r²SCAN+rVV10 run on cubic Pr4As3 in I-43d finished: incompressibility = 74 GPa
r²SCAN+rVV10 run on tetragonal Tl5Se2I(001) slab in I4/mcm, terminated by a half layer of I over 2 Tl finished: isotropic surface stress f (tensile positive) = 0.2 N/m